First-principles data

BaCaO6Ti2 in Fm-3m, cubic by PET-OMat-S+D3(BJ) (machine-learned potential) → unit cell volume 489.0 Å³, number of atoms in the cell 40
CCu2Se3 in C2, monoclinic by r²SCAN+rVV10 → cell volume (72 atoms) 1407 Å³
Al2B3O12Sc3 in Ia-3d, cubic by DFT-r2SCAN → volume of the conventional unit cell (160 atoms) 1346 Å³
Ti3C2Si in P63/mmc by CHGNet 0.3.0 (machine-learned potential) → unit cell volume (12 atoms) 144.4 Å³